{"formula": "PdPt5", "sg": "C2/m", "case": "on the lattice of CoPt5", "xc": "DFT (PBEsol)", "mean density of states in a window of roughly ±0.2 eV centred on EF [states/eV per atom]": 1.698}
{"formula": "tau-Zr2Co21B6", "xc": "r2SCAN meta-GGA", "crystal density [g/cm^3]": 8.42, "energy above the convex hull of competing phases [meV atom⁻¹]": 55, "E_coh [eV atom⁻¹]": 5.30, "D(EF) [per eV per atom]": 0.97}
{"formula": "Ag2MnSbSe4", "sg": "Pmn21, No. 31", "xc": "r2SCAN+rVV10", "electric field gradient Vzz at Ag [×10²¹ V/m²]": 2.94, "Ag-site field-gradient asymmetry parameter": 0.89, "electric field gradient Vzz at Mn [×10²¹ V/m²]": 0.71, "Mn-site field-gradient asymmetry parameter": 0.17, "magnitude of CQ(Mn) [MHz]": 5.65, "highest ν_NQR(Mn) [MHz]": 1.69}
{"formula": "BaPdInSn", "sg": "R3m, No. 160", "xc": "r2SCAN meta-GGA", "heat of formation [eV atom⁻¹]": -0.7}
{"formula": "Nb6Mo5Ru", "sg": "Immm, No. 71", "xc": "r2SCAN meta-GGA", "real relative permittivity (n² − k²) at 633 nm": -3.9, "ε2 at 633 nm": 28}
{"formula": "Ti4PtZn", "sg": "Cmmm, No. 65", "case": "at the lattice parameters of Hf4PtZn", "xc": "r2SCAN meta-GGA", "mean density of states in a window of roughly ±0.2 eV centred on EF [states/eV per atom]": 0.917}
{"formula": "Cu2HgSnSe2STe", "sg": "Cm, No. 8", "xc": "DFT (PBEsol)", "mean density of states in a window of roughly ±0.4 eV centred on EF [states/eV per atom]": 0.153, "Voigt–Reuss–Hill shear modulus [GPa]": 21.33, "isotropic Young's modulus in the Voigt–Reuss–Hill (VRH) scheme [GPa]": 57.40, "highest phonon frequency at q = 0 for the cell used in the calculation [cm-1]": 301.7, "mixing enthalpy with respect to Cm Cu2HgSnSe3Te and Cm Cu2HgSnS3Te [meV atom⁻¹]": -4.596, "Poisson's ratio (Hill)": 0.345}
{"formula": "V2GaC", "sg": "R-3m, No. 166", "case": "(11-20) surface, 7.3 Å thick film", "xc": "DFT (PBEsol)", "computed Eg [eV]": 0.0}
{"formula": "ScGa3Al2", "sg": "Cmmm, No. 65", "xc": "r2SCAN meta-GGA", "modulus of rigidity [GPa]": 32.9, "modulus of elasticity [GPa]": 87.0, "Poisson's ratio σ": 0.32, "crystal density [g/cm^3]": 5.07, "hydrostatic bulk modulus [GPa]": 82.0, "universal elastic anisotropy (AU)": 0.26}
{"formula": "Au2TiAl", "sg": "P4/mmm", "xc": "r2SCAN meta-GGA", "Au 5d orbital occupancy per atom": 9.6, "occupied Au 5d band centre relative to EF [eV]": -5.60, "Ti 3d orbital occupancy per atom": 2.9, "occupied Ti 3d band centre relative to EF [eV]": -1.75, "Al 3p orbital occupancy per atom": 2.5, "occupied Al 3p band centre relative to EF [eV]": -4.85}
{"formula": "Ag2CdIn2", "sg": "C2/m, No. 12", "xc": "r2SCAN meta-GGA", "electric field gradient Vzz at Ag [×10²¹ V/m²]": -1.26, "Ag-site field-gradient asymmetry parameter": 0.26, "electric field gradient Vzz at Cd [×10²¹ V/m²]": 12.9, "Cd-site field-gradient asymmetry parameter": 0.01, "electric field gradient Vzz at In [×10²¹ V/m²]": -10.2, "In-site field-gradient asymmetry parameter": 0.02}
{"formula": "Rb4GeSiS6", "sg": "Cm, No. 8", "xc": "r2SCAN+rVV10", "average atomic basin volume of rubidium from Bader analysis [Å³]": 28.7, "average atomic basin volume of germanium from Bader analysis [Å³]": 13.3, "average atomic basin volume of silicon from Bader analysis [Å³]": 6.0, "average atomic basin volume of sulfur from Bader analysis [Å³]": 36.6}
{"formula": "BaTm2NiO5", "sg": "Immm", "xc": "r2SCAN+U", "magnitude of CQ(Ni) [MHz]": 53.6, "highest ν_NQR(Ni) [MHz]": 26.8}
{"formula": "LuInSe2", "sg": "R-3m, No. 166", "xc": "HSE06 hybrid DFT", "computed Eg [eV]": 0.9}
{"formula": "KAsTi2O6", "sg": "Amm2, No. 38", "case": "P = 6 GPa", "xc": "r2SCAN meta-GGA", "computed Eg [eV]": 2.8}
{"formula": "ordered TaTe1.5S0.5", "sg": "P-1, No. 2", "xc": "r2SCAN+rVV10", "DOS at EF [per eV per atom]": 0.36}